Cs4PdHgSb2 (C2/m) | r2SCAN | total magnetic moment 0.00 μB per formula unit
MnO (P-62m) | r²SCAN+rVV10 (remark: another spin order may be lower) | total magnetic moment 4.76 μB/formula unit
BaGd2Te4 (Pnma) | r²SCAN+rVV10 | net magnetic moment 0.00 μB per formula unit
K4Li2TlP3 (Fmm2) | r²SCAN+rVV10 | magnetic moment 0.00 μB per formula unit
MnP-type IrSi | PBEsol | magnetic moment 0.00 μB/formula unit
CoFeO3 (R3c) | r2SCAN | total spin moment 0.00 μB per formula unit
BiTeCl (P4/nmm) | r²SCAN+rVV10 | magnetic moment 0.00 μB/formula unit
TmMnSi (Pnma) | r2SCAN (remark: 4f moments left out) | magnetic moment per formula unit 0.00 μB
NaLiCl2 (P3m1) | r2SCAN | magnetic moment per formula unit 0.00 μB
Zr8Fe3Ge (P422) | r²SCAN+rVV10 (remark: another spin order may be lower) | total spin moment per formula unit 3.43 μB
BaGa3SbO5 (Cm) | r2SCAN | net magnetic moment 0.00 μB per formula unit
Rh2Co (P-3m1) | r²SCAN+rVV10 (remark: other calculations of this phase find no net moment) | net magnetic moment 2.27 μB per formula unit
Ni5IrZn4 (P4/mmm) | r2SCAN | magnetic moment 1.66 μB/formula unit
RuCu2Zn8 (C2/m) | r2SCAN | total spin moment 0.49 μB per formula unit
Fe5Co2PtNi2 (P4/mmm) | PBEsol (remark: another spin order may be lower) | M_tot per f.u. 18.70 Bohr magnetons
EuAg15BeAl7B8O32 (P1) | r2SCAN (remark: the magnetic order is undecided) | magnetic moment 6.71 μB/formula unit
Na3LiPb (R3m) | r²SCAN+rVV10 | magnetic moment 0.00 μB per formula unit
Ti3Tc2Cd (P4/mmm) | r2SCAN | magnetic moment 0.00 μB per formula unit
FeI2 (P-3m1) | B3LYP (remark: it relaxed far from the starting structure; in its own antiferromagnetic order) | magnetic moment 0.00 μB per formula unit
Mg2Al4ZrSiN8 (P1) | r²SCANh | net moment 0.00 μB/formula unit
KHTe (R3m) | r²SCAN+rVV10 | magnetic moment 0.00 μB/formula unit
VCuZn2 (P4/mmm) | LDA (remark: not the ground state) | magnetic moment 0.00 μB per formula unit
Sr2Ni3Ge5 (Ibam) | r2SCAN | total spin moment 0.00 μB per formula unit
MnFe2Co2Ni7 (Pmmm) | SCAN (remark: another spin order may be lower) | magnetic moment 17.61 μB/formula unit
Tl3VO4 (P213) | r2SCAN | net magnetic moment 0.00 μB/formula unit
Mn5Si (Cmmm) | WC | total spin moment per formula unit 3.00 μB
K3MnO3Se (R3c) | r2SCAN | total spin moment per formula unit 0.00 μB
Ca6ZrO8 (Fm-3m) | r2SCAN | magnetic moment 0.00 μB/formula unit
SrLaCrTcO6 (R3) | r2SCAN | net magnetic moment 0.00 μB/formula unit
Rb2PtBr5 (I4/mmm) | r²SCAN+rVV10 | net magnetic moment 0.00 μB per formula unit
Co3TlInO8 (Cm) | PBEsol (remark: another spin order may be lower) | magnetic moment per formula unit 0.97 μB
Fe3Ni20B6 (Fm-3m) | r2SCAN (remark: the magnetic order is undecided) | total spin moment 14.69 μB/formula unit